Computed values

Calculations on SnAl2SrO6 [R32] with SevenNet-l3i5 (machine-learned potential) yield a volume of the unit cell (hexagonal axes) of 322.3 Å³, a number of formula units Z of 3 and a volume per atom of 10.74 Å³.
Calculations on Ir3YSi2 [Imma] with r²SCAN yield a volume of the conventional unit cell (24 atoms) of 383.3 Å³.